Calculations on Li₂MgCl₂Br₂ [Cmmm] with PET-MAD-S 1.6 (machine-learned potential) yield a cell volume (Z = 2) of 300.9 Å³.
With r2SCAN, we obtain for iron platinum (FePt) [Pm3̄m] (remark: not the ground state) a cell volume of 28.37 Å³, a number of atoms in the cell of 2 and a volume per atom of 14.18 Å³.